LaNbO4 in I41/a was studied in r2SCAN, where its elastic tensor component C11 equals 195.3 GPa, its elastic tensor component C12 equals 122.1 GPa, its elastic tensor component C13 equals 72.70 GPa, its elastic tensor component C33 equals 166.2 GPa and its elastic tensor component C44 equals 36.63 GPa.

Within B3LYP, MnBi2Te4 in No. 166 (remark: it relaxed far from the starting structure; from a calculation that gave no moduli) is found to have an elastic tensor component C11 of 40.3 GPa, an elastic tensor component C12 of 15.7 GPa, an elastic tensor component C13 of 0.0 GPa, an elastic tensor component C33 of 0.1 GPa, an elastic tensor component C44 of 0.1 GPa and an elastic tensor component C66 of 12.3 GPa.

Within PBE0, In2MgS4 in No. 74 (remark: in the model cell's axes, which needn't be the real crystal's) is found to have an elastic tensor component C11 of 130 GPa, an elastic tensor component C12 of 38.5 GPa, an elastic tensor component C13 of 65.0 GPa, an elastic tensor component C33 of 98.8 GPa, an elastic tensor component C44 of 42.2 GPa and an elastic tensor component C66 of 16.9 GPa.

V2FeO4 in No. 227 was studied in PBE0 (remark: in the listed cell's axes, as a mean over any domains of the calculated I4_1/amd structure), where its elastic tensor component C11 equals 241 GPa, its elastic tensor component C12 equals 160 GPa, its elastic tensor component C13 equals 160 GPa, its elastic tensor component C33 equals 241 GPa, its elastic tensor component C44 equals 86.0 GPa and its elastic tensor component C66 equals 86.0 GPa.

NiCo3Mn4 in No. 123 was studied in MEAM (force field), where its elastic tensor component C11 equals 148.2 GPa, its elastic tensor component C12 equals 197.4 GPa, its elastic tensor component C13 equals 164.7 GPa, its elastic tensor component C33 equals 194.9 GPa and its elastic tensor component C44 equals 91.17 GPa.

AlFeCrW in No. 216 was studied in r2SCAN (remark: doubtful: the run may have ended in a false, metastable or unconverged electronic or spin state), where its elastic tensor component C11 equals -70.79 GPa and its elastic tensor component C12 equals -195.4 GPa.

Within PET-OMat-S (machine-learned potential), SnAg2Mn in No. 225 (lattice fixed to that of MnPd2Sn) is found to have an elastic tensor component C11 of 129.4 GPa, an elastic tensor component C12 of 150.4 GPa and an elastic tensor component C44 of 64.07 GPa.

Na3Ba2Se2Te2 in No. 139 was studied in PET-OMAD-S (machine-learned potential), where its elastic tensor component C11 equals 52.78 GPa, its elastic tensor component C12 equals -5.82 GPa, its elastic tensor component C13 equals 14.46 GPa, its elastic tensor component C33 equals 27.32 GPa and its elastic tensor component C44 equals -14.01 GPa.

MgBaO2 in No. 129 was studied in MACE-MPA-0+D3(BJ) (machine-learned potential) (remark: doubtful: the cell is unstable against strain in DFT), where its elastic tensor component C11 equals 86.99 GPa, its elastic tensor component C12 equals 170.7 GPa, its elastic tensor component C13 equals 35.86 GPa, its elastic tensor component C33 equals 152.1 GPa and its elastic tensor component C44 equals 35.88 GPa.

rock-salt AgBr was studied in r2SCAN, where its elastic tensor component C11 equals 66.5 GPa, its elastic tensor component C12 equals 34.8 GPa, its elastic tensor component C13 equals 34.8 GPa, its elastic tensor component C33 equals 66.5 GPa, its elastic tensor component C44 equals 7.4 GPa and its elastic tensor component C66 equals 7.4 GPa. As measured, it has a C11 of 56.2 GPa (rock salt, single crystal), a C12 of 32.8 GPa (cubic, single crystal, 298 K) and a C44 of 7.2 GPa (bromyrite, single crystal, 299 K).

TiCdRb2O4 in No. 82 (lattice fixed to that of K2CdTiO4) was studied in MACE-MPA-0 (machine-learned potential) (remark: doubtful: it relaxed to a cell whose proportions differ from the given one's by over 8%), where its elastic tensor component C11 equals 99.89 GPa, its elastic tensor component C12 equals 51.71 GPa, its elastic tensor component C13 equals 58.24 GPa, its elastic tensor component C33 equals 43.69 GPa and its elastic tensor component C44 equals 16.05 GPa.